With r2SCAN, we obtain for YSi2 (Cmmm) an Ep,mid/Ep,max of the three principal plasma energies of 0.91, an α_sol (flat surface) of 39 %, a visible light transmission (VLT) at 10 nm film thickness of 19 %, a −ε′/ε″ (633 nm) of 0.13, an optical reflectivity at a wavelength of 633 nm of 62 % and a 633 nm reflectivity contrast between light polarizations of 3 points. Calculations on Sc2Zr3N4 (P-3m1) with r2SCAN yield an Ep,mid/Ep,max of the three principal plasma energies of 1, an α_sol (flat surface) of 49 %, a visible light transmission (VLT) at 10 nm film thickness of 57 %, a −ε′/ε″ (633 nm) of 0.31, an optical reflectivity at a wavelength of 633 nm of 45 % and a 633 nm reflectivity contrast between light polarizations of 21 points. With r2SCAN, we obtain for Li3Al2Ge3 (P63/mcm) an Ep,mid/Ep,max of the three principal plasma energies of 0.46, an α_sol (flat surface) of 35 %, a visible light transmission (VLT) at 10 nm film thickness of 18 %, a −ε′/ε″ (532 nm) of 0.22, an optical reflectivity at a wavelength of 532 nm of 63 % and a 532 nm reflectivity contrast between light polarizations of 20 points. With r2SCAN, we obtain for Lu6Zn23 (Fm-3m) an Ep,mid/Ep,max of the three principal plasma energies of 1, an α_sol (flat surface) of 36 %, a visible light transmission (VLT) at 200 nm film thickness of 0.00 %, a −ε′/ε″ (555 nm) of 0.24, an optical reflectivity at a wavelength of 555 nm of 62 % and a 555 nm reflectivity contrast between light polarizations of 0 points. Calculations on Y3Zr2N4 (C2/m) with r2SCAN yield an Ep,mid/Ep,max of the three principal plasma energies of 0.94, an α_sol (flat surface) of 54 %, a visible light transmission (VLT) at 10 nm film thickness of 44 %, a −ε′/ε″ (633 nm) of 0.00, an optical reflectivity at a wavelength of 633 nm of 43 % and a 633 nm reflectivity contrast between light polarizations of 33 points. With r2SCAN, we obtain for Ba3LaSi4 (Pmm2) an Ep,mid/Ep,max of the three principal plasma energies of 0.55, an α_sol (flat surface) of 58 %, a visible light transmission (VLT) at 10 nm film thickness of 36 %, a −ε′/ε″ (300 nm) of 0.22, an optical reflectivity at a wavelength of 300 nm of 46 % and a 300 nm reflectivity contrast between light polarizations of 11 points. Calculations on TaNb (Pm-3m) with r2SCAN yield an Ep,mid/Ep,max of the three principal plasma energies of 1, an α_sol (flat surface) of 32 %, a visible light transmission (VLT) at 10 nm film thickness of 34 %, a −ε′/ε″ (633 nm) of 0.30, an optical reflectivity at a wavelength of 633 nm of 50 % and a 633 nm reflectivity contrast between light polarizations of 0 points. With r2SCAN+rVV10, we obtain for CaPdIn (P-62m) an Ep,mid/Ep,max of the three principal plasma energies of 1, an α_sol (flat surface) of 33 %, a visible light transmission (VLT) at 10 nm film thickness of 43 %, a −ε′/ε″ (1550 nm) of 0.88, an optical reflectivity at a wavelength of 1550 nm of 81 % and a 1550 nm reflectivity contrast between light polarizations of 0 points. Calculations on PbTe3 (P4/mmm) with r2SCAN+rVV10 yield an Ep,mid/Ep,max of the three principal plasma energies of 0.99, an α_sol (flat surface) of 28 %, a visible light transmission (VLT) at 200 nm film thickness of 0.00 %, a −ε′/ε″ (555 nm) of 0.46, an optical reflectivity at a wavelength of 555 nm of 70 % and a 555 nm reflectivity contrast between light polarizations of 6 points.